Computed values

* MgAuGa3 (P21/m): r2SCAN states at the Fermi level 0.26 per eV per atom
* FeIr3 (Pm-3m): r2SCAN volume 14 Å³/atom
* Pd4Si (Cmmm): r2SCAN energy of formation -0.5 eV/atom
* Sc2C(01-11) on top of CdTe(100): r2SCAN+rVV10 shortest distance across 2.82 Å, interface dipole -1.32 eV
* Sc3CoIn2 (P4/mmm), pressurized to 5 GPa: PBEsol density of states within about 0.2 eV of the Fermi level 0.579 states/eV per atom, orbital moment of the most magnetic element 0.027 μB, spin polarisation near the Fermi level -0.49 %
* K2Mo3As4O20 (C2/c): r2SCAN mean Bader basin volume (K) 20.3 Å³, mean Bader basin volume (Mo) 9.2 Å³, mean Bader basin volume (As) 7.7 Å³, mean Bader basin volume (O) 16.3 Å³
* Ge3As2Te6 (R3m): r2SCAN+rVV10 states at the Fermi level 0.077 per eV per atom
* Sr8Ga7 (P213): r2SCAN energy above hull 0.0 meV/atom, cohesive energy 2.76 eV/atom, density 4.10 g/cm³
* FeSbTe (P21/c): r2SCAN field gradient Vzz (Fe) 3.98 ×10²¹ V/m², field gradient's asymmetry (Fe) 0.56, field gradient Vzz (Sb) -32.6 ×10²¹ V/m², field gradient's asymmetry (Sb) 0.70, quadrupole coupling size (Sb) 428 MHz, highest NQR line (Sb) 119 MHz
* Ag3SeO4F (P-43m): optB86b-vdW volume 15 Å³/atom
* SiSe2(110) on top of GaAs(100), coincidence cell 2: r2SCAN+rVV10 work of separation 0.266 J/m², shortest distance across 2.90 Å, interface dipole -1.10 eV
* (010)-oriented Ga2SnSe4 surface (Cccm), outermost layer a half-occupied layer of Sn, subsurface Se: r2SCAN+rVV10 tensile surface stress averaged over directions 0.0 N/m
* LiCuO (I4/mmm): r2SCAN electron Frohlich coupling 0.627, electron polaron binding 43 meV, electron polaron mass 0.68 m_e, hole Frohlich coupling 1.38, hole polaron binding 95 meV, hole polaron mass 3.8 m_e
* C10H8Cl2MnN2 (Pban): r2SCAN+rVV10 vibrational free energy (50 K) 193 meV/atom, vibrational free energy (100 K) 192 meV/atom, vibrational free energy (200 K) 185 meV/atom, vibrational free energy (298 K) 175 meV/atom, vibrational free energy (600 K) 124 meV/atom, vibrational free energy (1000 K) 17 meV/atom
* BiMnO4 (I41/a): r2SCAN+U shifted to the HSE06 gap refractive index at 589 nm (across c) 3.35, refractive index at 589 nm (along c) 2.86
* Cu2Mg3(AsO4)3 (C2/c): r2SCAN bulk modulus 118 GPa
* AlAsO4(0001) on top of trigonal La2O3(0001): r2SCAN+rVV10 work of separation 1.67 J/m², shortest distance across 1.68 Å, interface dipole 1.57 eV
* Ir3V2O10 (P42/mnm), double counting: following, bands: r2scan, kelvin: 600: r2SCAN+DMFT at 600 K, paramagnetic paramagnet's gap by DMFT 0.0 eV
* La2ZrCo9 (R-3m): r2SCAN states at the Fermi level 0.95 per eV per atom
* Nb4Co2N (Fd-3m): r2SCAN field gradient Vzz (Co) 2.52 ×10²¹ V/m², field gradient's asymmetry (Co) 0.00, quadrupole coupling size (Co) 25.6 MHz, highest NQR line (Co) 5.48 MHz, field gradient Vzz (N) 0.07 ×10²¹ V/m², field gradient's asymmetry (N) 0.00
* C8H14F3PS (P-1): r2SCAN+rVV10 electron density of states mass 12 m_e, effective density of conduction states at 300 K 1e+21 per cm³, distance to the next conduction band 0.00 eV, hole mass 8.7 m_e, hole density of states mass 8.2 m_e, effective density of valence states at 300 K 5.9e+20 per cm³
* Rb3InH6 (Cmc21): r2SCAN energy of formation -0.1 eV/atom
* KSr2Ni2O6 (P1): r2SCAN+U shear modulus 59 GPa, Young's modulus 149 GPa
* ScHf3Nb2 (P-62m): PBEsol volume 20 Å³/atom
* CoPtF6 (R-3): r2SCAN+U and HSE06 static permittivity 5
* CrSnRuO6 (P42nm): PBEsol+U elastic constant (C11) 249 GPa, elastic constant (C12) 199 GPa, elastic constant (C13) 152 GPa, elastic constant (C33) 435 GPa, elastic constant (C44) 102 GPa, elastic constant (C66) 202 GPa
* ordered LaTe0.75S0.25 (R-3m): r2SCAN+rVV10 bulk modulus 65 GPa
* C14H28CoN2O12 (P-1): r2SCAN+U+rVV10 shifted to the HSE06 gap refractive index at 589 nm (at 15° from a) 1.51, refractive index at 589 nm (at 36° from b) 1.73, refractive index at 589 nm (at 44° from c) 1.90
* AgN3O4 (Pbca): r2SCAN shifted to the HSE06 gap refractive index at long wavelengths 1.86, electronic permittivity 3.45, refractive index at 589 nm 1.92, birefringence at long wavelengths 0.425, birefringence at 589 nm 0.486, Abbe number 18
* Sc2RuNi (Fm-3m), Mg substituting for Sc, 1 in 16: PBEsol substitution energy 1.0 eV
* Gd2In (P63/mmc): HSE06 net moment 5.1 μB/atom
* β-SbO2 (C2/c), O vacancy, site 8f at 0.19 0.45 0.68: r2SCAN with HSE06 band edges transition level above valence band (+2/0) 1.60 eV, transition level below conduction band (+2/0) 1.92 eV, transition level above valence band (0/-1) 2.49 eV, transition level below conduction band (0/-1) 1.02 eV, transition level above valence band (-1/-2) 2.62 eV, transition level below conduction band (-1/-2) 0.90 eV